InAlAsSb [P3m1]
functional: PBE+D3(BJ)
unit cell volume (4 atoms): 114.5 Å³
volume per atom: 28.62 Å³

NiIrP6 [Pmmn]
functional: DFT-r2SCAN
unit cell volume (32 atoms): 499.8 Å³

Mo2CrWMn2Al2 [P-4m2]
functional: DFT-PBEsol
cell volume (Z = 1): 107.7 Å³

Ta2Co3Ni2 [C2/m]
functional: DFT-r2SCAN
volume of the conventional unit cell: 174.4 Å³
number of atoms in the cell: 14
volume per atom: 12.46 Å³

LuPd [Cmcm]
functional: DFT-PBEsol
unit cell volume: 162.5 Å³
number of formula units Z: 4

CsPbCO3F [P-6m2]
functional: DFT-HSE06
conventional cell volume (7 atoms): 128.3 Å³
volume per atom: 18.33 Å³

Cd3FeCu2O6 [C2/m]
functional: AM05
unit cell volume (24 atoms): 277.8 Å³

Cu2PdBr4 [P4/mcc]
functional: r²SCAN+rVV10
unit cell volume: 335.0 Å³
number of atoms in the cell: 14
volume per atom: 23.93 Å³

Hf4Au4InGa3 [P-43m]
functional: DFT-PBEsol
unit cell volume: 243.5 Å³
number of formula units Z: 1

calcium nitride [R-3m]
functional: DFT-r2SCAN
unit-cell volume (hexagonal axes): 329.2 Å³
number of atoms in the cell: 15
volume per atom: 21.95 Å³

bismuth zirconate [P212121]
functional: DFT-r2SCAN
conventional cell volume: 659.6 Å³
number of atoms in the cell: 44

hexagonal germanium dioxide
functional: DFT-r2SCAN
unit cell volume (Z = 3): 122.3 Å³
volume per atom: 13.59 Å³